{"formula": "FeMoO4F", "sg": "P4/nmm, No. 129", "xc": "r2SCAN+U shifted to the HSE06 gap", "long-wavelength refractive index": 2.05, "high-frequency relative permittivity": 4.19, "n at 589 nm": 2.13, "zero-frequency electronic birefringence Δn(0)": 0.172, "refractive-index anisotropy at 589 nm": 0.209, "Abbe coefficient": 18}
{"formula": "Sr2CaO3", "sg": "Fddd, No. 70", "xc": "r2SCAN shifted to the HSE06 gap", "long-wavelength refractive index": 1.83, "high-frequency relative permittivity": 3.34, "n at 589 nm": 1.86, "zero-frequency electronic birefringence Δn(0)": 0.001, "refractive-index anisotropy at 589 nm": 0.001, "Abbe coefficient": 38}
{"formula": "Mn3GeI8", "sg": "R-3m, No. 166", "xc": "r2SCAN+U+rVV10 shifted to the HSE06 gap", "long-wavelength refractive index": 2.32, "high-frequency relative permittivity": 5.40, "n at 589 nm": 2.47, "zero-frequency electronic birefringence Δn(0)": 0.086, "refractive-index anisotropy at 589 nm": 0.118, "Abbe coefficient": 12}
{"formula": "Sr6Ir5O15", "sg": "R32", "xc": "r2SCAN shifted to the HSE06 gap", "long-wavelength refractive index": 2.68, "high-frequency relative permittivity": 7.18, "zero-frequency electronic birefringence Δn(0)": 1.383, "refractive-index anisotropy at 589 nm": 6.684, "direct optical absorption onset E_onset at 1 μm⁻¹ [eV]": 1.47, "calculated onset–gap separation (E_onset − E_gap) [eV]": 0.07}
{"formula": "K2SrF6", "sg": "P-1, No. 2", "xc": "r2SCAN shifted to the HSE06 gap", "long-wavelength refractive index": 1.72, "high-frequency relative permittivity": 2.95, "n at 589 nm": 1.88, "zero-frequency electronic birefringence Δn(0)": 0.818, "refractive-index anisotropy at 589 nm": 1.162, "direct optical absorption onset E_onset at 1 μm⁻¹ [eV]": 3.37}
{"formula": "AgCrF6", "sg": "P-1, No. 2", "xc": "r2SCAN+U+rVV10 shifted to the HSE06 gap", "long-wavelength refractive index": 1.96, "high-frequency relative permittivity": 3.85, "n at 589 nm": 2.19, "zero-frequency electronic birefringence Δn(0)": 0.204, "refractive-index anisotropy at 589 nm": 0.274, "direct optical absorption onset E_onset at 1 μm⁻¹ [eV]": 2.56}
{"formula": "C8H12CuN18O6", "sg": "P-1, No. 2", "xc": "r2SCAN+rVV10 shifted to the HSE06 gap", "long-wavelength refractive index": 1.66, "high-frequency relative permittivity": 2.76, "n at 589 nm": 1.68, "zero-frequency electronic birefringence Δn(0)": 0.181, "refractive-index anisotropy at 589 nm": 0.189, "Abbe coefficient": 55}
{"formula": "CeFeF6", "sg": "Fm-3m, No. 225", "xc": "r2SCAN+U shifted to the HSE06 gap", "long-wavelength refractive index": 1.40, "high-frequency relative permittivity": 1.96, "n at 589 nm": 1.41, "direct optical absorption onset E_onset at 1 μm⁻¹ [eV]": 7.23, "calculated onset–gap separation (E_onset − E_gap) [eV]": 5.12, "direct optical absorption onset E_onset at 10 μm⁻¹ [eV]": 7.49}
{"formula": "CsRbNaBi", "sg": "P-3m1, No. 164", "xc": "r2SCAN+rVV10 shifted to the HSE06 gap", "long-wavelength refractive index": 2.80, "high-frequency relative permittivity": 7.82, "n at 589 nm": 3.15, "zero-frequency electronic birefringence Δn(0)": 0.168, "refractive-index anisotropy at 589 nm": 0.328, "direct optical absorption onset E_onset at 1 μm⁻¹ [eV]": 0.78}
{"formula": "BaYBS4", "sg": "P21/m, No. 11", "xc": "r2SCAN shifted to the HSE06 gap", "long-wavelength refractive index": 2.33, "high-frequency relative permittivity": 5.44, "n at 589 nm": 2.43, "zero-frequency electronic birefringence Δn(0)": 0.058, "refractive-index anisotropy at 589 nm": 0.068, "Abbe coefficient": 18}
{"formula": "RaCaBr4", "sg": "P2/c, No. 13", "xc": "r2SCAN+rVV10 shifted to the HSE06 gap", "long-wavelength refractive index": 1.78, "high-frequency relative permittivity": 3.16, "n at 589 nm": 1.81, "zero-frequency electronic birefringence Δn(0)": 0.017, "refractive-index anisotropy at 589 nm": 0.019, "Abbe coefficient": 35}
{"formula": "C14H15NO5", "sg": "P1, No. 1", "xc": "r2SCAN+rVV10 shifted to the HSE06 gap", "long-wavelength refractive index": 1.80, "high-frequency relative permittivity": 3.23, "n at 589 nm": 1.87, "zero-frequency electronic birefringence Δn(0)": 0.471, "refractive-index anisotropy at 589 nm": 0.589, "Abbe coefficient": 13}